First-principles data

At the r2SCAN level, ZnSiP (C2/m) shows an isochoric heat capacity (50 K) of 16.2 J/(mol K), an isochoric heat capacity (100 K) of 33.3 J/(mol K), an isochoric heat capacity (200 K) of 55.2 J/(mol K), an isochoric heat capacity (298 K) of 64.5 J/(mol K), an isochoric heat capacity (600 K) of 72.0 J/(mol K) and an isochoric heat capacity (1000 K) of 73.8 J/(mol K).

According to r2SCAN, Ge2 Mn1 V1 Y1 (No. 119) has an energy above hull of 0.0 meV/atom, a cohesive energy of 4.57 eV/atom, a states at Fermi level of 0.69 per eV per atom, an unenhanced Sommerfeld coefficient of 8.05 mJ/(mol K²) and a density of 6.28 g/cm³.

According to PBEsol+DMFT, VSi2 (I4/mmm) has an electronic heat capacity coefficient γ of 3.273 mJ/(mol K²). When VSi2 (P6222) is measured, the Sommerfeld coefficient is 6.06 mJ/(mol K²) (low-temperature specific heat).

According to PBEsol+DMFT, Hf1 Te8 Ti1 V1 Zr1 (No. 8) has an electronic heat capacity coefficient γ of 65.87 mJ/(mol K²).

At the r2SCAN+rVV10 level, alpha-stannous sulfide (SnS) (No. 62) shows a vibrational entropy (50 K) of 12.6 J/(mol K), a vibrational entropy (100 K) of 31.0 J/(mol K), a vibrational entropy (200 K) of 58.8 J/(mol K), a vibrational entropy (298 K) of 77.2 J/(mol K), a vibrational entropy (600 K) of 111.0 J/(mol K) and a vibrational entropy (1000 K) of 136.4 J/(mol K). Experimentally, SnS (Pnma) has a standard entropy of 77 J/(mol K) (orthorhombic, 298 K).

According to r2SCAN, Ba1 Ca2 Zn1 (No. 99) has an energy above hull of 27 meV/atom, a cohesive energy of 2.02 eV/atom, a states at Fermi level of 0.76 per eV per atom, an unenhanced Sommerfeld coefficient of 7.12 mJ/(mol K²) and a density of 3.09 g/cm³.

According to PBEsol+DMFT, Nb3 S5 Te1 (No. 157) (at the lattice parameters of Zr₃TeS₅) has an electronic heat capacity coefficient γ of 27.819 mJ/(mol K²).

According to r2SCAN, Nb14 V1 W1 (No. 123) has an energy above hull of 19 meV/atom, a cohesive energy of 6.41 eV/atom, a states at Fermi level of 1.14 per eV per atom, an unenhanced Sommerfeld coefficient of 43.0 mJ/(mol K²), a density of 9.02 g/cm³ and a formation energy with spin-orbit coupling of 0.005 eV/atom.